Calculated properties

Compound, Symmetry, System, Method, Result
Ca2Cu3Zn4, "Fmmm, No. 69", -, r²SCAN, colour CIELAB (L*) 87; colour CIELAB (a*) 0.00; colour CIELAB (b*) 0.00; colour CIELAB (C*) 0.00
Zn2BeO3, "Imm2, No. 44", "N dopant on an O site, Wyckoff 4d, x = 0, y = 0.15, z = 0.21", r2SCAN with HSE06 band edges, emission width at 300 K (hole capture at charge -1) 0.53 eV